Calculated properties

AlInO₄Zn (R3m) was studied in PBEsol, where its volume of the conventional unit cell (hexagonal axes) equals 236.0 Å³ and its number of atoms in the cell equals 21.

B2 AlIr (Pm3̄m) was studied in r2SCAN, where its conventional cell volume equals 26.84 Å³ and its number of atoms in the cell equals 2.

ZrCl3 (P-1) was studied in r²SCAN+D4, where its cell volume equals 203.1 Å³ and its number of atoms in the cell equals 8.

Within PET-MAD-S 1.6+D3(BJ) (machine-learned potential), AsCdIZn (R3m) is found to have a cell volume V (hexagonal axes) of 361.1 Å³ and a number of atoms in the cell of 12.

Hf₂K₃Te₆Zr (Cm) was studied in HSE06, where its volume of the unit cell equals 746.1 Å³ and its number of formula units Z equals 2.

BaMg2Bi2 (P-3m1) was studied in PBEsol, where its conventional cell volume equals 166.5 Å³ and its number of formula units Z equals 1.

Co₈Nb₈O₄₈PbSr₁₅ (F4̄3m) was studied in r²SCAN+U, where its unit-cell volume (Z = 4) equals 3760 Å³ and its volume per atom equals 11.75 Å³.

Ni2In-type Cu₂In was studied in PBE, where its volume of the unit cell equals 93.35 Å³ and its number of formula units Z equals 2.